| Formula | Space group | Functional | Result |
|---|---|---|---|
| F$_{6}$MnPdTl$_{2}$ | P4/mmm | hybrid DFT (HSE06) | cell volume V 159.3 Å³; number of atoms in the cell 10 |
| ThIrTe | P4/nmm | r²SCAN+rVV10 | cell volume V (6 atoms) 154.3 Å³ |
| Ag$_{2}$CoNi | P$\bar{6}$m2 | EAM (force field) | cell volume V (8 atoms) 115.2 Å³ |
| AsMgNaO$_{4}$ | I$\bar{4}$ | DFT (r2SCAN) | cell volume V 211.6 Å³; number of atoms in the cell 14; volume per atom 15.12 Å³ |
| Ta$_{2}$C (tantalum hemicarbide) | R$\bar{3}$m | DFT (r2SCAN) | cell volume V (hexagonal axes) 125.2 Å³; number of formula units Z 3 |
| Fe$_{5}$Ga$_{2}$Si | I4/mmm | DFT (r2SCAN) | cell volume V 195.7 Å³; number of atoms in the cell 16 |
| GaNiPdSc | F$\bar{4}$3m | DFT-PBEsol | cell volume V 232.1 Å³; number of formula units Z 4 |
| Br$_{4}$H$_{2}$Mn | P$\bar{1}$ | r²SCAN+U+rVV10 | cell volume V 164.0 Å³; number of formula units Z 1; volume per atom 23.43 Å³ |
| FeNTi$_{2}$ | R$\bar{3}$m | N12 | cell volume V (hexagonal axes, 12 atoms) 134.6 Å³ |
| HScTe | P$\bar{6}$m2 | PET-OMat-S (machine-learned potential) | cell volume V 50.26 Å³; number of formula units Z 1 |
| Br$_{8}$Pb$_{3}$Sn | R$\bar{3}$m | r²SCAN+rVV10 | cell volume V (hexagonal axes) 1255 Å³; number of atoms in the cell 36 |
| rock-salt yttrium nitride | - | DFT-PBE | cell volume V (Z = 4) 117.9 Å³ |